Calculated properties

| crystal | space group | method | result |
|---|---|---|---|
| Ca3RuBr3 | P21/m | r2SCAN+rVV10 | unit cell volume 419.3 Å³; number of atoms in the cell 14 |
| A15 Nb₃Ge | - | GGA-PBEsol | unit cell volume (8 atoms) 133.0 Å³ |
| intermetallic TaNbCu₃Al₃ | #99 | GGA-PBEsol | unit cell volume 116.0 Å³; number of atoms in the cell 8 |
| Hf₃SnO₈ (hafnium tin oxide) | #25 | MACE-MPA-0 (machine-learned potential) | unit cell volume 136.7 Å³; number of atoms in the cell 12; volume per atom 11.39 Å³ |
| D022 NbPd3 | I4/mmm | WC | unit cell volume (Z = 2) 120.7 Å³ |
| SrCuCrS₃ (strontium copper chromium sulfide) | #63 | r²SCAN | unit cell volume (Z = 4) 448.3 Å³ |
| CaOsO₄ (calcium osmium oxide) | #88 | r2SCAN+rVV10 | unit cell volume 304.5 Å³; number of atoms in the cell 24 |
| cubic CeO₂ | - | r2SCAN+D3 | unit cell volume (12 atoms) 159.6 Å³; volume per atom 13.30 Å³ |
| CdZn₃O₄ (cadmium zinc oxide) | #8 | PET-OMAD-S+D3(BJ) (machine-learned potential) | unit cell volume 200.9 Å³; number of formula units Z 2 |
| ScLu₅Se₄S₄ | #1 | r²SCAN | unit cell volume 326.3 Å³; number of atoms in the cell 14 |
| B1 TlCl | - | GGA-PBE | unit cell volume 277.5 Å³; number of formula units Z 4 |
| face-centered cubic Pd | - | DFT-LDA | unit cell volume (4 atoms) 56.67 Å³ |
| Ti₅As₂S | #55 | PET-MAD-S 1.6 (machine-learned potential) | unit cell volume 249.2 Å³; number of atoms in the cell 16 |
| ScRhAs (scandium rhodium arsenide) | #62 | PET-MAD-S 1.6 (machine-learned potential) | unit cell volume 194.9 Å³; number of formula units Z 4; volume per atom 16.25 Å³ |
| TaSbS₂ | #187 | GGA-PBE | unit cell volume (4 atoms) 84.56 Å³ |
| HfOsB2 | Pnma | r²SCAN | unit cell volume 181.8 Å³; number of atoms in the cell 16; volume per atom 11.36 Å³ |